compound	symmetry	system	functional	remark	result
wurtzite beryllia	-	vacancy–vacancy defect pair (V_{O}–V_{O})	HSE	v_O–v_O(+4) may not be converged	ε(4+/2+) − Ev 2.82 eV; Ec − ε(4+/2+) 6.75 eV
C18H16BrNO4	P2_1	-	r²SCAN+rVV10 shifted to the HSE06 gap	-	refractive index in the long-wavelength limit 1.74; clamped-ion dielectric permittivity ε(∞) 3.01; index of refraction at 589 nm 1.77; birefringence in the long-wavelength limit 0.140; birefringence at 589 nm 0.156; Abbe number 25
SiO2(100) (I-42d) deposited on TmN(100) (Fm-3m), lattice match 2	-	-	r²SCAN+rVV10	-	minimum distance across the interface d_min 1.71 Å
YMnCoSi2 (yttrium manganese cobalt silicide)	I-4m2	-	r²SCAN	metallic, and in good metals electrons carry most of the heat	bulk-to-shear modulus ratio 1.66; longitudinal sound velocity 6.42 km s⁻¹; transverse wave speed cT 3.71 km s⁻¹; average sound velocity 4.12 km s⁻¹; Debye temperature θD 493 K; κL,min 1.2 W/(m K)
CdGa4Sb4Se	R3m	antimony antisite on the selenium site (Sb_{Se})	HSE	-	ε(0/-) − Ev 0.03 eV; Ec − ε(0/-) 0.77 eV
C13H11NO	P-1	-	r²SCAN + SOC	-	magnitude of the valence-band spin splitting 0.00 meV; spin-splitting coefficient αVB 0.00 eV Å; conduction-band spin splitting 0.00 meV; conduction-band spin-splitting constant α 0.00 eV Å
Li21Pd16H21	I4/mmm	-	r²SCAN	-	rigidity modulus 35 GPa; Young's modulus E 89 GPa
zircon-type ZrSiO4	-	nitrogen–yttrium defect pair (N_{O}–Y_{Zr})	PBE0	N_O–Y_Zr(+4) may not be converged; the host may rearrange around N_O–Y_Zr(+1); the host may rearrange around N_O–Y_Zr(+4)	ε(4+/+) − Ev 1.75 eV
strontium titanium oxide	R-3c	gap: G0W0, wavelength: 193, thickness: 500	r²SCAN with independent particles and G0W0's gap, where absorption reaches 1 per μm	0.33 eV above the gap	absorption onset (α = 1 μm⁻¹) 4.01 eV
MnCmOTe2	C2/m	-	HSE	-	calculated band gap 0.00 eV
UMoO5 (uranium molybdenum oxide)	C2/c	-	r²SCAN+U	-	μ_0M_s 0.24 T
ZrNb3Fe8	I-42d	-	r²SCAN	-	heat of formation -0.05 eV per atom
Ac4NiGa3O12	I4/mmm	-	r²SCAN+U	-	Ni spin moment magnitude (with SOC) 1.04 μB
triclinic dimagnesium diborate	-	carbon substitutional on oxygen (C_{O}), 2i site at (0.06, 0.86, 0.3)	HSE	further charges may be stable	ε(4+/2+) − Ev 1.25 eV; Ec − ε(4+/2+) 5.92 eV; ε(2+/+) − Ev 1.98 eV; Ec − ε(2+/+) 5.20 eV; ε(+/0) − Ev 2.29 eV; Ec − ε(+/0) 4.88 eV
Rb3Ag2AuCl6 (rubidium silver gold chloride)	C2/m	-	r²SCAN	-	lowest optical phonon frequency at Γ (imaginary shown as negative) 11.14 cm⁻¹; direction-averaged optical dielectric constant 2.194; long-wavelength index of refraction (isotropic average) 1.481
Ta4Co5As5 (tantalum cobalt arsenide)	I-4	-	r²SCAN shifted to the HSE06 gap	-	refractive index in the long-wavelength limit 3.96; clamped-ion dielectric permittivity ε(∞) 15.7; index of refraction at 589 nm 4.89; birefringence in the long-wavelength limit 0.016; birefringence at 589 nm 0.085; energy at which direct absorption first reaches 1 per micrometre 2.04 eV
Ag2Hg2GeO5	P-4	-	r²SCAN+rVV10	-	heat of formation -0.73 eV per atom
V3AlN (vanadium aluminum nitride)	Cmcm	-	r²SCAN	-	EFG Vzz (Al) 2.30 ×10²¹ V/m²; EFG asymmetry (Al) 0.37; magnitude of the Al quadrupole coupling constant 8.16 MHz; highest pure quadrupole resonance frequency of aluminum 2.38 MHz; EFG Vzz (N) 0.41 ×10²¹ V/m²; EFG asymmetry (N) 0.85
Sc3Au4Si2 (scandium gold silicide)	C2/m	-	r²SCAN	-	Sc 3d PDOS at EF (states/eV/Sc atom) 0.67; Au 5d PDOS at EF (states/eV/Au atom) 0.076; Si 3p PDOS at EF (states/eV/Si atom) 0.24
ordered In0.6Al0.4P0.8Sb0.2	R3m	biaxially strained by +4.5% in the (0001) plane	GGA-PBEsol	-	lowest optical phonon frequency at Γ (imaginary shown as negative) 31.42 cm⁻¹
P4/nmm SrHBr(001) on Ia-3 Gd2O3(110)	-	-	r²SCAN+rVV10 with HSE06 band edges	4f levels left out	band offset VBM(SrHBr) − VBM(Gd2O3) -0.348 eV; band offset CBM(SrHBr) − CBM(Gd2O3) -0.963 eV
Ag2InBS4	I-4	-	r²SCAN	-	density of states effective mass for electrons 0.21 m_0; 300 K effective density of conduction-band states NC 2.3e+18 cm⁻³; energy separation to the next conduction band 1.28 eV; hole effective mass 0.94 m_0; hole density-of-states effective mass 2.3 m_0; effective density of states in the valence band at 300 K 8.8e+19 cm⁻³
Tl5Nb2S4Br9	Immm	-	r²SCAN+rVV10	has imaginary modes	softest phonon mode frequency (negative if unstable) -19 cm⁻¹; frequency of the highest phonon mode 588 cm⁻¹
Hf3Mn3Ge2Si	P-62m	-	r²SCAN	-	Hf 5d PDOS at EF (states/eV/Hf atom) 0.47; Mn 3d PDOS at EF (states/eV/Mn atom) 0.37; Ge 4s PDOS at EF (states/eV/Ge atom) 0.006; Ge 4p PDOS at EF (states/eV/Ge atom) 0.095; Si 3p PDOS at EF (states/eV/Si atom) 0.36